First-principles data

- Ti<sub>4</sub>Mo in I4/m: DFT (r2SCAN) g(E<sub>F</sub>) 1.37 per eV per atom
- 1L-InSe/1L-In2Se3-down: HSE06 with r2SCAN's spin-orbit shift theoretical bandgap of In<sub>2</sub>Se<sub>3</sub>-down 1.50 eV, theoretical bandgap of InSe 2.39 eV
- LaPtO<sub>3</sub> in Pbcm: r2SCAN shifted to the HSE06 gap n<sub>∞</sub> 3.44, optical permittivity ε<sub>opt</sub> 11.8, double refraction at long wavelengths 2.114, optical birefringence at 589 nm 1.547, lowest photon energy with direct absorption coefficient α<sub>dir</sub> ≥ 1 μm⁻¹ 1.08 eV, theoretical blueshift of the absorption onset from the bandgap 0.07 eV
- YAgZrS<sub>4</sub> in Imma: DFT (PBEsol) lowest q = 0 optical phonon frequency ν<sub>opt</sub> (minus sign if imaginary) 45.84 cm^-1, mean κ<sub>lat</sub> (T = 300 K) 2.260 W/(m·K), isotopically pure lattice thermal conductivity κ<sub>pure</sub> at 300 K, averaged over x, y and z 2.265 W/(m·K)